Calculated properties

compound  symmetry  case  method  remark  result
W4Fe3  P6/mmm  -  r2SCAN  -  W 5d projected DOS at the Fermi level (states/eV per W atom) 0.84; Fe 3d projected DOS at the Fermi level (states/eV per Fe atom) 0.91
Ag6SiO4(SO4)  I41/amd  electrons  r²SCAN + spin-orbit coupling  The undoped crystal's own electrons and holes change the coefficient by 10 μV/K or more up to 10¹⁹ per cm³ at 300 K, up to 10²⁰ at 600 K and up to 10²⁰ at 900 K, and the second set's often at heavier doping and lower temperature too. Those values hang on the gap, and on giving electrons and holes the same relaxation time. r2SCAN usually makes a gap too narrow. HSE06 gives these bands a gap of 0.90 eV  peak relaxation-time-normalized power factor at room temperature 3.4 ×10¹⁰ W/(m K² s); peak relaxation-time-normalized power factor at 600 K 8.9 ×10¹⁰ W/(m K² s); peak relaxation-time-normalized power factor at 900 K 16 ×10¹⁰ W/(m K² s)
AgGaI₃Br  P1  -  r²SCAN shifted to the HSE06 gap + spin-orbit coupling  -  direct absorption onset at α = 1 μm⁻¹ 3.33 eV; calculated energy difference ΔE (absorption onset minus band gap) 0.07 eV; direct absorption onset at α = 10 μm⁻¹ 3.69 eV; coefficient of direct absorption for 589 nm light 0.00 per μm; ideal solar cell efficiency for a 0.5 μm thick absorber with direct absorption only 2.1 %
(10-1)-oriented C₁₆H₁₅CdClN₂O₂S surface  P-1  outermost layer H, subsurface H (out of CH₂), S, C, half a layer of C, H, CH (out of CH₂), CH and C  r²SCAN+rVV10  -  isotropic surface stress f (tensile positive) 0.1 N/m